{"compound": "BaTeSe", "space_group": "C2", "method": "r²SCAN+rVV10", "shortest Te–Se distance [Å]": 2.63, "shortest Ba–Te distance [Å]": 3.38, "shortest Ba–Se distance [Å]": 3.41}
{"compound": "half-Heusler VRuSb", "space_group": "F-43m", "system": "electrons", "method": "r²SCAN + spin-orbit coupling", "remark": "The undoped crystal's own electrons and holes change the coefficient by 10 μV/K or more up to 10¹⁹ per cm³ at 600 K and up to 10²⁰ at 900 K, and the second set's often at heavier doping and lower temperature too. Those values hang on the gap, and on giving electrons and holes the same relaxation time. HSE06 gives these bands a gap of 1.05 eV", "thermopower at 300 K for a doping level of 1e+18 cm⁻³ [μV K⁻¹]": -513, "thermopower at 300 K for a doping level of 1e+19 cm⁻³ [μV K⁻¹]": -318, "thermopower at 300 K for a doping level of 1e+20 cm⁻³ [μV K⁻¹]": -141, "thermopower at 300 K for a doping level of 1e+21 cm⁻³ [μV K⁻¹]": -70}
{"compound": "fergusonite YNbO₄", "system": "Nb_{Y} defect", "method": "r²SCAN with HSE06 band edges", "remark": "further charges may be stable", "full width at half maximum of the emission band at 300 K for hole capture at charge +1 [eV]": 0.62}
{"compound": "NbO(AsO4)", "space_group": "P4/n", "system": "at 600 K", "method": "DFT-r2SCAN", "a-axis lattice thermal conductivity of a single 100 nm grain [W/mK]": 4.1, "κL ∥ b (within one 100 nm grain) [W/mK]": 4.1, "intragrain lattice thermal conductivity along c for a grain size of 100 nm [W/mK]": 2.5}
{"compound": "Y2Ni4ZnSi3", "space_group": "P-4m2", "method": "DFT-r2SCAN", "average net Bader charge per Y atom [e]": 1.76, "average net Bader charge per Ni atom [e]": -0.75, "average net Bader charge per Zn atom [e]": 0.01, "average net Bader charge per Si atom [e]": -0.18}
{"compound": "CaAu₃Ga", "space_group": "Pa-3", "method": "DFT-r2SCAN", "plasma frequency ωp [eV]": 2.59, "√⟨v_F²⟩ [×10⁵ m/s]": 4.09, "ρ·λ [×10⁻¹⁶ Ω m²]": 31.8}
{"compound": "MoSeS", "space_group": "P-6m2", "system": "at 600 K", "method": "r²SCAN+rVV10", "a-axis lattice thermal conductivity of a single 100 nm grain [W/mK]": 20, "κL ∥ b (within one 100 nm grain) [W/mK]": 20, "intragrain lattice thermal conductivity along c for a grain size of 100 nm [W/mK]": 0.33}
{"compound": "BaLaIn2", "space_group": "P4/mmm", "method": "DFT-PBEsol", "bulk modulus K [GPa]": 37}
{"compound": "antiferroelectric Pb₂MgWO₆", "method": "DFT-r2SCAN", "modulus of rigidity [GPa]": 58.6, "E [GPa]": 147, "Poisson's ratio ν": 0.25, "volumetric mass density [g/cm³]": 9.14, "bulk modulus [GPa]": 95.6, "universal anisotropy": 0.29, "measured": "Pb2MgWO6 (C2221): density = 9190 kg/m³"}
{"compound": "Ge₂Si", "space_group": "Imm2", "method": "TM", "remark": "doubtful: the cell isn't fully relaxed", "average volume per atom [Å³/atom]": 21.5}
{"compound": "Y3VPt12", "space_group": "P4/mmm", "method": "DFT-r2SCAN", "mean Y Bader volume [Å^3]": 12.1, "mean V Bader volume [Å^3]": 9.3, "mean Pt Bader volume [Å^3]": 18.3}
{"compound": "KBaAs", "space_group": "F-43m", "method": "DFT-r2SCAN", "electron effective mass m* [m0]": 0.25}